DFT results

HSE06 run on PtSn2SSe5 (space group #156), at p = 4 GPa finished: calculated bandgap energy = 0.33 eV
PET-OMat-S (machine-learned potential) run on FeAl5V2 (space group #65), at p = 10 GPa finished: mean atomic volume = 13.3 Å3/atom
r2SCAN run on AlNi3Ca3 (space group #63) finished: ΔHf = -0.23 eV/atom
EAM (force field) run on Ti2Pd3 (space group C2/m) finished: wavenumber of the lowest-lying optical phonon at the Brillouin zone centre (negative if imaginary) = 117.6 cm⁻¹
r2SCAN run on Al5Pd4Mn (space group #123) finished: elastic stiffness constant C11 = 188 GPa, elastic stiffness constant C12 = 120 GPa, elastic stiffness constant C13 = 136 GPa, elastic stiffness constant C33 = 170 GPa, elastic stiffness constant C44 = 96.3 GPa, elastic stiffness constant C66 = 93.7 GPa
r2SCAN shifted to the HSE06 gap run on YAl6Si18O2N30 (space group P1) finished: n(0) = 2.21, electronic contribution to the dielectric constant = 4.88, static electronic birefringence = 0.566, Δn at 589 nm = 1.039, threshold energy for direct absorption of 1 per micrometer = 1.12 eV, calculated blueshift of the absorption onset from the bandgap = 0.01 eV
r2SCAN + spin-orbit coupling run on MnTaTe4 (space group P2/m) finished: orbital moment μL of Ta for b-axis magnetisation = -0.038 μB
r2SCAN+rVV10 run on In2PmNaI6 (space group #146) finished: ΔHf = -1.11 eV/atom
MACE-MPA-0 (machine-learned potential) run on NiPd6Co2 (space group #69), (001) in-plane biaxial strain of -1.5% finished: mean atomic volume = 13.9 Å3/atom
r2SCAN+rVV10 run on ScY2Te2 (space group #127) finished: Y 4d orbital occupancy per atom = 2.4, DOS-weighted average of E − EF over occupied Y 4d states = -2.53 eV, Sc 3d orbital occupancy per atom = 1.9, DOS-weighted average of E − EF over occupied Sc 3d states = -1.24 eV, Te 5s orbital occupancy per atom = 1.6, DOS-weighted average of E − EF over occupied Te 5s states = -12.85 eV
r2SCAN run on CdCuPdLu (space group #216) finished: Cu 3d orbital occupancy per atom = 9.7, DOS-weighted average of E − EF over occupied Cu 3d states = -3.10 eV, Cd 4d orbital occupancy per atom = 9.9, DOS-weighted average of E − EF over occupied Cd 4d states = -8.97 eV
r2SCAN run on BiPd14Mn (space group #123) finished: Vzz(Mn) = -0.88 ×10²¹ V/m², (Vxx − Vyy)/Vzz at the Mn site = 0.00, modulus of the manganese nuclear quadrupole coupling e²Qq/h = 6.99 MHz, highest pure quadrupole resonance frequency of manganese = 2.10 MHz, Vzz(Bi) = -5.61 ×10²¹ V/m², (Vxx − Vyy)/Vzz at the Bi site = 0.00